Calculated properties

r2SCAN gives HfPt8 [I4/mmm] a states at the Fermi level of 0.93 per eV per atom.
r2SCAN predicts that BaZnGa3 [I-4m2] has a states at the Fermi level of 0.33 per eV per atom.